Computed values

orthorhombic MnFeP (space group Pnma), (001) surface, ending in Mn over P
functional: DFT (r2SCAN)
moment within spheres of topmost atoms (Mn): 3.57 μB
moment within spheres of topmost atoms (Fe): 2.55 μB

Ca$_{2}$Ni$_{2}$O$_{5}$ (calcium nickel oxide) (space group P4/mmm), biaxially strained by +3.6% in the (110) plane
functional: DFT (r2SCAN)
volume: 11.6 Å³/atom

ordered ZnSnSb$_{0.5}$P$_{1.5}$ (space group C2)
functional: HSE06+SOC
undoped conductivity over relaxation time (600 K): 0.00015 ×10¹⁸ per Ω m s
undoped conductivity over relaxation time (900 K): 0.0079 ×10¹⁸ per Ω m s

intermetallic Hf$_{2}$ZrTaCo$_{8}$ (space group R3m)
functional: DFT (r2SCAN)
site moments (Zr): -0.21 μB
site moments (Ta): -0.13 μB

intermetallic Zr$_{3}$PtAl$_{3}$ (space group Cmcm)
functional: DFT (r2SCAN)
states at the Fermi level: 0.54 per eV per atom

Cs$_{3}$SO$_{4}$H (space group P-43m)
functional: hybrid DFT (HSE06)
lowest optical phonon at the zone centre (negative if imaginary): 19.83 cm⁻¹

intermetallic La$_{2}$RhAgBi$_{4}$ (space group P-4m2)
functional: r2SCAN+rVV10
plasma frequency: 3.60 eV
rms Fermi velocity: 4.87 ×10⁵ m/s
resistivity times mean free path: 20.3 ×10⁻¹⁶ Ω m²
lowest plasma frequency: 2.14 eV
highest plasma frequency: 4.14 eV
resistivity times mean free path along best axis: 15.5 ×10⁻¹⁶ Ω m²

Ca4PdO6 (space group R-3c), electrons
functional: r2SCAN+SOC
Seebeck coefficient at 600 K (doping 1e+18 per cm³): -792 μV/K
Seebeck coefficient at 600 K (doping 1e+19 per cm³): -594 μV/K
Seebeck coefficient at 600 K (doping 1e+20 per cm³): -396 μV/K
Seebeck coefficient at 600 K (doping 1e+21 per cm³): -205 μV/K

YNi2Al (space group Pmmn)
functional: DFT (r2SCAN)
resistivity times mean free path along worst axis: 24.0 ×10⁻¹⁶ Ω m²

Cs$_{5}$AuO$_{2}$Te (space group P4/mmm)
functional: PET-OMat-S (machine-learned potential)
shear modulus (Hill average): 7.13 GPa
Young's modulus (Hill average): 18.83 GPa
elastic constant C11: 30.05 GPa
elastic constant C12: 8.23 GPa
elastic constant C13: 11.49 GPa
elastic constant C33: 35.39 GPa

PbIrF6 (space group R-3)
functional: LDA+SOC
net magnetic moment: 0.05 μB/atom

CsTaB$_{2}$O$_{6}$ (space group Pmn2$_{1}$), Ce substituting for Ta
functional: hybrid DFT (HSE06)
transition level above valence band (+1/-1): 1.30 eV
transition level below conduction band (+1/-1): 3.63 eV
transition level above valence band (-1/-2): 4.16 eV
transition level below conduction band (-1/-2): 0.77 eV

intermetallic Ca$_{2}$Ga (space group Pnma)
functional: DFT (r2SCAN)
elastic constant (C11): 42.4 GPa
elastic constant (C12): 23.9 GPa
elastic constant (C13): 14.1 GPa
elastic constant (C22): 55.0 GPa
elastic constant (C23): 25.1 GPa
elastic constant (C33): 64.3 GPa

La2Pt9Ga16 (space group Immm)
functional: DFT (r2SCAN)
volume: 17.3 Å³/atom

RbI$_{3}$ (rubidium iodide) (space group Pnma), H at an interstitial site, optimal growth conditions for forming the defect
functional: r2SCAN+rVV10 with HSE06 band edges
formation energy with Fermi level in mid gap: 1.34 eV

HgIn$_{2}$F$_{2}$ (mercury indium fluoride) (space group I4/mmm)
functional: DFT (r2SCAN)
mean Bader charge (Hg): -0.20 e
mean Bader charge (In): 0.93 e
mean Bader charge (F): -0.83 e